First-principles data

orthorhombic Mg5PdAg2 (Pbam, No. 55) / DFT (r2SCAN) / elastic constant (C11) 125 GPa / elastic constant (C12) 25.9 GPa / elastic constant (C13) 38.0 GPa / elastic constant (C22) 111 GPa / elastic constant (C23) 59.7 GPa / elastic constant (C33) 99.9 GPa
monoclinic Ag2MnF8 (C2/m, No. 12) / r2SCAN+U / elastic constant (C44) 5.5 GPa / elastic constant (C55) 7.5 GPa / elastic constant (C66) 10.3 GPa / elastic constant (C15) -10.8 GPa / elastic constant (C25) -3.9 GPa / elastic constant (C35) -7.8 GPa
tetragonal Ti3Mn2Pt (P4/mmm, No. 123) / DFT (r2SCAN) / elastic constant (C11) 348 GPa / elastic constant (C12) 126 GPa / elastic constant (C13) 124 GPa / elastic constant (C33) 365 GPa / elastic constant (C44) 60.6 GPa / elastic constant (C66) 82.7 GPa
C11H9CeN2O7 (P-1) / r2SCAN+rVV10 / elastic constant (C24) -0.8 GPa / elastic constant (C25) -2.8 GPa / elastic constant (C26) -3.4 GPa / elastic constant (C34) -3.0 GPa / elastic constant (C35) 3.8 GPa / elastic constant (C36) 1.8 GPa
monoclinic Sr2SiSe4 (P21/m, No. 11) / r2SCAN+rVV10 / elastic constant (C44) 16.8 GPa / elastic constant (C55) 26.8 GPa / elastic constant (C66) 8.1 GPa / elastic constant (C15) -14.3 GPa / elastic constant (C25) 2.1 GPa / elastic constant (C35) 6.4 GPa
monoclinic PdP2S6 (C2, No. 5) / r2SCAN+rVV10 and r2SCAN / elastic constant (C46) -0.8 GPa
K3SrCe2S6 (C2/m) / r2SCAN+rVV10 / elastic constant (C44) 25.4 GPa / elastic constant (C55) 25.3 GPa / elastic constant (C66) 29.4 GPa / elastic constant (C15) -8.0 GPa / elastic constant (C25) 8.5 GPa / elastic constant (C35) 0.3 GPa
monoclinic FeV3O8 (Cm, No. 8) / r2SCAN+U and HSE06 / elastic constant (C46) -2.4 GPa
hexagonal CaTaB4 (P6/mmm, No. 191) / DFT (r2SCAN) / elastic constant (C11) 529 GPa / elastic constant (C12) 51.9 GPa / elastic constant (C13) 67.7 GPa / elastic constant (C33) 381 GPa / elastic constant (C44) 172 GPa
monoclinic V2MoF8 (C2/m, No. 12) / r2SCAN+U / elastic constant (C46) 5.5 GPa
triclinic CuC3NH4I (P-1, No. 2) / r2SCAN+rVV10 / elastic constant (C11) 27.7 GPa / elastic constant (C12) 10.8 GPa / elastic constant (C13) 15.7 GPa / elastic constant (C22) 31.2 GPa / elastic constant (C23) 16.5 GPa / elastic constant (C33) 47.9 GPa
cubic sodium hexafluorophosphate (NaPF6) (Fm-3m, No. 225) / DFT (r2SCAN) / elastic constant (C11) 69.2 GPa / elastic constant (C12) 5.8 GPa / elastic constant (C44) 4.6 GPa